DFT-r2SCAN gives the La-Ag-Ga compound La$_{6}$AgGa [I4/mmm, tetragonal] a ρλ along the worst axis of 99.7 ×10⁻¹⁶ Ω m².

r²SCAN with spin–orbit coupling predicts that holes in Cl$_{2}$Cs$_{2}$N$_{2}$O$_{6}$Pb [I4$_{1}$/amd, tetragonal] has a thermoelectric power at 600 K and a carrier density of 1e+18 cm⁻³ of 532 μV K⁻¹, a thermoelectric power at 600 K and a carrier density of 1e+19 cm⁻³ of 334 μV K⁻¹ and a thermoelectric power at 600 K and a carrier density of 1e+20 cm⁻³ of 139 μV K⁻¹.

DFT-r2SCAN predicts that the Pd-Zn-In compound PdZn$_{2}$In [Cmcm, orthorhombic] has a zz component of the Pd electric-field-gradient tensor in its principal axis system of 2.71 ×10²¹ V/m², a palladium electric field gradient (EFG) asymmetry parameter of 0.14, an absolute value of the nuclear quadrupole coupling constant of palladium of 43.3 MHz, a highest Pd NQR frequency of 12.9 MHz, a zz component of the Zn electric-field-gradient tensor in its principal axis system of -3.05 ×10²¹ V/m² and a zinc electric field gradient (EFG) asymmetry parameter of 0.08.

DFT-r2SCAN predicts that Ca2AgSbSe4 [P2/m] has a r2SCAN band gap without spin-orbit coupling of 0.94 eV.